Calculations on LuMn2Si2C (P4/mmm) with r2SCAN yield a unit cell volume (6 atoms) of 79.68 Å³. Calculations on beta-indium(II) selenide with r2SCAN+rVV10 yield a cell volume (Z = 4) of 235.2 Å³. Calculations on Cd4BeSTe4 (R3m) with r2SCAN+SOC yield a unit cell volume (hexagonal axes, Z = 3) of 918.2 Å³. Calculations on TiFeCoSi (F-43m) with r2SCAN yield a volume of the unit cell (Z = 4) of 183.3 Å³ and a volume per atom of 11.45 Å³. Calculations on Ba3ZrSn2O9 (Cmmm) with SevenNet-0 (machine-learned potential) yield a cell volume V of 448.0 Å³ and a number of formula units Z of 2. With r2SCAN, we obtain for FeNiTi2O6 (R3) a volume of the unit cell (hexagonal axes) of 305.5 Å³ and a number of atoms in the cell of 30. With LDA+U, we obtain for CsKMoBr6 (F-43m) a volume of the conventional unit cell of 1048 Å³ and a number of atoms in the cell of 36. With PBEsol, we obtain for Ag3LuBr6 (R3) a unit cell volume (hexagonal axes) of 805.7 Å³, a number of formula units Z of 3 and a volume per atom of 26.86 Å³. Calculations on zinc-blende boron monoarsenide with PBEsol yield a unit-cell volume of 108.4 Å³ and a number of atoms in the cell of 8. Calculations on Ag2GeTe2S (Cmc2_1) with GAM yield a unit-cell volume of 747.1 Å³, a number of atoms in the cell of 24 and a volume per atom of 31.13 Å³. With PET-MAD-S 1.6 (machine-learned potential), we obtain for InAl3GaP3As2 (Cm) a unit-cell volume of 447.9 Å³, a number of formula units Z of 2 and a volume per atom of 22.39 Å³. Calculations on LaHg3Al (I4mm) with rMS-RPBEl yield a volume of the unit cell (10 atoms) of 241.4 Å³. Calculations on scheelite zirconium orthogermanate with r2SCAN yield a unit cell volume (Z = 4) of 252.1 Å³ and a volume per atom of 10.50 Å³. With r2SCAN+rVV10, we obtain for InNF (C2/m) a unit-cell volume (Z = 4) of 249.6 Å³ and a volume per atom of 20.80 Å³. Calculations on Nb5C6 (P6_3/mcm) with PBE yield a cell volume (22 atoms) of 263.4 Å³. Calculations on Ca3Lu4O9 (C2/m) with r2SCAN yield a volume of the conventional unit cell of 430.1 Å³, a number of formula units Z of 2 and a volume per atom of 13.44 Å³. Calculations on HfTiVSe6 (Cm) with BEEF-vdW yield a unit-cell volume of 444.8 Å³ and a number of formula units Z of 2. With PBEsol, we obtain for In3P2As (P3m1) a unit cell volume of 157.7 Å³, a number of formula units Z of 1 and a volume per atom of 26.29 Å³. Calculations on Co5Al2In (Cmmm) with r2SCAN yield a unit cell volume of 197.9 Å³, a number of atoms in the cell of 16 and a volume per atom of 12.37 Å³. With r2SCAN, we obtain for RhPd14Pt (Amm2) a volume of the unit cell of 479.0 Å³ and a number of atoms in the cell of 32. Calculations on AgCuO (Cmme) with PBEsol yield a volume of the conventional unit cell of 175.6 Å³ and a number of atoms in the cell of 12. Calculations on Ca2MoCu (Pmc2_1) with r2SCAN yield a unit cell volume (Z = 20) of 2223 Å³ and a volume per atom of 27.79 Å³. Calculations on bcc indium metal with PBEsol yield a unit cell volume (2 atoms) of 51.52 Å³ and a volume per atom of 25.76 Å³. With rev-vdW-DF2, we obtain for Ti3Hf3Al2C4 (P-3m1) a unit cell volume of 167.8 Å³ and a number of formula units Z of 1.